Calculated properties

r²SCAN shifted to the HSE06 gap run on orthorhombic Ca3SiAs4 (space group Pnma) finished: long-wavelength refractive index = 3.42, clamped-ion dielectric permittivity ε(∞) = 11.7, refractive index at a wavelength of 589 nm = 4.83, long-wavelength birefringence = 0.348, refractive-index anisotropy at 589 nm = 0.763, direct absorption edge (α = 1 μm⁻¹) = 1.87 eV
r²SCAN+rVV10 run on cadmium tin phosphide chalcopyrite, (101)-oriented surface, half a plane of P termination above Cd, P and Sn finished: averaged surface energy E_surf = 0.86 J/m^2, unoccupied surface-state position below the conduction band edge = 0.33 eV, average isotropic surface stress (positive = tensile) = 1.9 N/m
r2SCAN meta-GGA run on tetragonal SrLa2CuO5 (space group P4/mbm) finished: calculated energy band gap = 1.66 eV
r²SCAN+rVV10 with HSE06 band edges run on cubic K2Pt(111)/hexagonal MoTe2(0001) interface finished: valence band discontinuity ΔEv (positive if higher in K2Pt) = 0.733 eV, conduction band discontinuity ΔEc (positive if higher in K2Pt) = 1.35 eV
r2SCAN meta-GGA run on tetragonal Sc2PdGa8 (space group P4/mmm), (101)-oriented surface finished: surface energy = 1.02 J/m^2
HSE06 hybrid DFT run on monoclinic Sr2NbN3 (space group C2/c), hydrogen interstitial defect finished: (+1/-1) level relative to the valence band maximum = 2.32 eV, (+1/-1) level's depth below the conduction band minimum = 1.04 eV
r²SCAN+rVV10 run on tetragonal Li2HgGeSe4 (space group I-42m), temperature: 300 K finished: frequency ω at which the normalized cumulative κL of 100 nm grains reaches 50% = 51 cm^-1, frequency ω at which the normalized cumulative κL of 100 nm grains reaches 90% = 112 cm^-1
r2SCAN meta-GGA run on Ca3Ga3Ge2 (space group Cmcm) finished: imaginary part of the interband dielectric function at 0.5 eV = 17, imaginary part of the interband dielectric function at 0.75 eV = 23, imaginary part of the interband dielectric function at 1 eV = 17, imaginary part of the interband dielectric function at 1.25 eV = 17, imaginary part of the interband dielectric function at 1.5 eV = 15, imaginary part of the interband dielectric function at 2 eV = 17